DFT results

crystal; symmetry; functional; result
cubic PbHfO3; Pm-3m; DFT-r2SCAN; unit cell volume (Z = 1) 69.86 Å³
CaMgW2O8; No. 82; MS2; cell volume (Z = 2) 285.9 Å³